First-principles data

formula & symmetry & case & method & result \\
\hline
RhDyGe & Pnma, orthorhombic & - & r2SCAN & energy above the convex hull 0.0 meV per atom; density of states at the Fermi level 0.40 per eV per atom; Sommerfeld parameter γ from the bare DOS at E$_F$ 2.85 mJ/(mol K²); volumetric mass density 10.08 g/cc \\
InFeBa$_2$O$_5$ & Imma, orthorhombic & - & r2SCAN+U & entropy of lattice vibrations at 50 K 22.5 J/(mol K); entropy of lattice vibrations at 100 K 74.7 J/(mol K); entropy of lattice vibrations at 200 K 168.3 J/(mol K); entropy of lattice vibrations at 298 K 239.4 J/(mol K); entropy of lattice vibrations at 600 K 381.6 J/(mol K); entropy of lattice vibrations at 1000 K 493.2 J/(mol K) \\
RuZrGe & Ima2, orthorhombic & - & r2SCAN & energy above the convex hull 0.0 meV per atom; E$_{coh}$ 6.14 eV/atom; density of states at the Fermi level 0.34 per eV per atom; Sommerfeld parameter γ from the bare DOS at E$_F$ 2.43 mJ/(mol K²); volumetric mass density 8.89 g/cc \\
ScMgRuPd & P4mm & - & r2SCAN & energy above the convex hull 70 meV per atom; E$_{coh}$ 4.61 eV/atom; density of states at the Fermi level 0.45 per eV per atom; Sommerfeld parameter γ from the bare DOS at E$_F$ 4.28 mJ/(mol K²); volumetric mass density 7.11 g/cc \\
NiCu$_3$ & R-3m, rhombohedral & - & PBEsol+DMFT & electronic specific heat coefficient C$_{el}$/T 6.828 mJ/(mol K²) \\
Al$_4$CdRhY$_2$ & Amm2, orthorhombic & - & PBEsol+DMFT & electronic specific heat coefficient C$_{el}$/T 7.088 mJ/(mol K²) \\
Zr6CoSe2 & P-62m & - & PBEsol+DMFT & electronic specific heat coefficient C$_{el}$/T 12.960 mJ/(mol K²) \\
MgAs$_2$O$_6$ & P-31m, trigonal & - & r2SCAN & lowest zone-center optical phonon frequency (negative if imaginary) 200.8 cm⁻¹; directionally averaged linear coefficient of thermal expansion (CTE) at 300 K 7.720 ×10⁻⁶ K⁻¹; linear thermal expansivity normal to the c-axis at 300 K 5.216 ×10⁻⁶ K⁻¹; linear expansion coefficient α$_{∥c}$ at 300 K 12.73 ×10⁻⁶ K⁻¹; heat-capacity-weighted average of the mode Grüneisen parameters at 300 K 1.196; heat capacity at 300 K under constant pressure 150.84 J/(mol K) \\
CuLaBN & P4/nmm, tetragonal & - & r2SCAN & lowest zone-center optical phonon frequency (negative if imaginary) 108.6 cm⁻¹; directionally averaged linear coefficient of thermal expansion (CTE) at 300 K 11.15 ×10⁻⁶ K⁻¹; heat-capacity-weighted average of the mode Grüneisen parameters at 300 K 1.800; heat capacity at 300 K under constant pressure 85.04 J/(mol K); entropy at 298.15 K 100.44 J/(mol K) \\
Sc$_4$SiSe$_2$ & Cmcm, orthorhombic & - & r2SCAN & energy above the convex hull 89 meV per atom; E$_{coh}$ 4.96 eV/atom; density of states at the Fermi level 0.63 per eV per atom; Sommerfeld parameter γ from the bare DOS at E$_F$ 10.43 mJ/(mol K²); volumetric mass density 4.12 g/cc \\
Rh$_3$Ca$_2$Ge & R-3m, rhombohedral & - & r2SCAN & energy above the convex hull 0.0 meV per atom; E$_{coh}$ 4.74 eV/atom; density of states at the Fermi level 0.48 per eV per atom; Sommerfeld parameter γ from the bare DOS at E$_F$ 6.84 mJ/(mol K²); volumetric mass density 7.27 g/cc \\
ZnLaNi2As2 & P-3m1 & on the lattice of MgLaNi2As2 & PBEsol+DMFT & electronic specific heat coefficient C$_{el}$/T 9.804 mJ/(mol K²) \\
Al$_2$InN$_3$ & Cc, monoclinic & - & r2SCAN & entropy of lattice vibrations at 50 K 3.6 J/(mol K); entropy of lattice vibrations at 100 K 16.8 J/(mol K); entropy of lattice vibrations at 200 K 49.2 J/(mol K); entropy of lattice vibrations at 298 K 83.4 J/(mol K); entropy of lattice vibrations at 600 K 165.6 J/(mol K); entropy of lattice vibrations at 1000 K 237.0 J/(mol K) \\
NaLi5Sn4 & R3m & - & r2SCAN & energy above the convex hull 98 meV per atom; E$_{coh}$ 2.47 eV/atom; density of states at the Fermi level 0.23 per eV per atom; Sommerfeld parameter γ from the bare DOS at E$_F$ 5.5 mJ/(mol K²); volumetric mass density 3.97 g/cc; ΔE$_f$ with SOC -0.271 eV/atom \\
MoRu3 & P-6m2 & - & r2SCAN & entropy of lattice vibrations at 50 K 7.2 J/(mol K); entropy of lattice vibrations at 100 K 34.8 J/(mol K); entropy of lattice vibrations at 200 K 87.2 J/(mol K); entropy of lattice vibrations at 298 K 123.2 J/(mol K); entropy of lattice vibrations at 600 K 190.8 J/(mol K); entropy of lattice vibrations at 1000 K 241.2 J/(mol K) \\
PtBa$_2$ & R-3m, rhombohedral & - & r2SCAN+rVV10 & energy above the convex hull 0.0 meV per atom; E$_{coh}$ 4.19 eV/atom; density of states at the Fermi level 0.44 per eV per atom; Sommerfeld parameter γ from the bare DOS at E$_F$ 3.09 mJ/(mol K²); volumetric mass density 5.86 g/cc; ΔE$_f$ with SOC -0.619 eV/atom \\